NbHf3C4 (#221) | PET-MAD-S 1.6 (machine-learned potential) | unit-cell volume (Z = 1): 96.86 Å³
Sr2OBr2 (Cmmm) | r2SCAN | unit-cell volume: 267.3 Å³ | number of atoms in the cell: 10 | volume per atom: 26.73 Å³
ScGa3Al2N6 (P3m1) | PET-OMAD-S (machine-learned potential) | unit-cell volume: 138.3 Å³ | number of formula units Z: 1 | volume per atom: 11.53 Å³
RuLaSr2O6 (#148) | PBEsol (remark: not the ground state) | unit-cell volume (hexagonal axes, 30 atoms): 435.2 Å³ | volume per atom: 14.51 Å³
Ni (#225) | PBEsol | unit-cell volume (4 atoms): 41.54 Å³ | volume per atom: 10.39 Å³
GdAlF6 (Fm-3m) | PBE | unit-cell volume: 535.7 Å³ | number of formula units Z: 4
Sb4O2S2TeSe (P1) | MACE-MPA-0+D3(BJ) (machine-learned potential) | unit-cell volume: 232.3 Å³ | number of atoms in the cell: 10
Zn6PdV (#123) | PBEsol | unit-cell volume (8 atoms): 110.1 Å³
In5AgSe8 (#111) | r2SCAN | unit-cell volume (14 atoms): 407.6 Å³ | volume per atom: 29.11 Å³
Ta2VCo2Mo (C2/m) | optPBE-vdW | unit-cell volume: 173.2 Å³ | number of atoms in the cell: 12
L12 Pd3Au (Pm-3m) | PBE | unit-cell volume (Z = 1): 63.76 Å³
BaAg4Te3 (P4/mmm) | r2SCAN+rVV10 | unit-cell volume: 217.0 Å³ | number of formula units Z: 1 | volume per atom: 27.12 Å³
CrVAs2 (#26) | r2SCAN | unit-cell volume: 131.0 Å³ | number of atoms in the cell: 8 | volume per atom: 16.37 Å³
Al8Cr4Sm (#139) | r2SCAN | unit-cell volume: 426.7 Å³ | number of formula units Z: 2 | volume per atom: 16.41 Å³
ZrCo6Si6 (P6/mmm) | WC | unit-cell volume: 153.9 Å³ | number of formula units Z: 1
CoGa5Ta2 (#21) | r2SCAN | unit-cell volume (Z = 2): 242.8 Å³